K$_2$NpO$_2$Cl$_4$ (space group C2/m) / r2SCAN+rVV10 / total magnetic moment per atom 0.11 μ_B/atom
Ba$_2$CuSe$_3$ (space group Pnma) / DFT-r2SCAN (remark: the magnetic order is undecided) / total magnetic moment per atom 0.00 μ_B/atom
Ce$_2$Fe$_2$O$_3$S$_2$ (space group I4/mmm) / DFT-r2SCAN / total magnetic moment per atom 1.01 μ_B/atom
La$_3$Cu$_3$As$_4$ (space group I$\bar{4}$3d) / DFT-r2SCAN / total magnetic moment per atom 0.00 μ_B/atom